crystal & symmetry & functional & distance to the convex hull [meV per atom] & cohesive energy per atom [eV atom⁻¹] & N(E$_F$) [per eV per atom] & γ$_{band}$ [mJ/(mol K²)] & density [g/cm³] \\
\hline
MnBaC & P4/nmm & r²SCAN+rVV10 & 50 & 4.51 & 0.30 & 2.16 & 5.55 \\